When rhombohedral intermetallic W7Mo [R-3m, rhombohedral] is calculated with r2SCAN meta-GGA, the total magnetic moment is 0.00 μB per formula unit.
We ran r²SCAN+rVV10 on orthorhombic SrPbO3 and found that its magnetic moment per formula unit is 0.00 μB.
We ran r²SCAN+D4 on trigonal C2H5O2N [P3_2, trigonal] and found that its total spin moment is 0.00 μB/formula unit.
When hexagonal intermetallic HoFe3Cu2 [P6/mmm, hexagonal] is calculated with DFT (PBEsol) (remark: another spin order may be lower), the total spin moment per formula unit is 9.55 μB.